DFT results

Calculations on CaYBiSe4 (P2/m) (evaluated at temperature T = 600 K) with r2SCAN+rVV10 yield a median free path (heat carriers) of 11 nm, a median speed (heat carriers) of 1.8 km/s and a median lifetime (heat carriers) of 7.2 ps.
Calculations on Au2GaAl6 (Immm) with r²SCAN (remark: metallic, and in good metals electrons carry most of the heat) yield a bulk over shear modulus of 2.01, a longitudinal sound speed of 5.19 km/s, a transverse sound speed of 2.84 km/s, a mean sound speed of 3.16 km/s, a Debye temperature of 359 K and a minimum lattice thermal conductivity of 0.88 W/(m K).